First-principles data

Within r²SCAN+rVV10, PbGe2I6 (R-3m) is found to have an energy above hull of 12 meV/atom, a cohesive energy of 2.65 eV/atom, a density of 5.47 g/cm³ and a formation energy with spin-orbit coupling of -0.402 eV/atom.
Within r²SCAN+U, CeAc2CoO6 (P2_1/c, No. 14) is found to have an energy above hull of 62 meV/atom and a density of 8.26 g/cm³.
CsRbNiI4 (P2_1/m, No. 11) was studied in r²SCAN+U+rVV10, where its energy above hull equals 18 meV/atom, its density equals 4.38 g/cm³ and its formation energy with spin-orbit coupling equals -1.094 eV/atom.
Within r²SCAN+rVV10, Na2LiNpBr6 (R3) is found to have an energy above hull of 49 meV/atom, a cohesive energy of 3.57 eV/atom, a density of 4.34 g/cm³ and a formation energy with spin-orbit coupling of -1.774 eV/atom.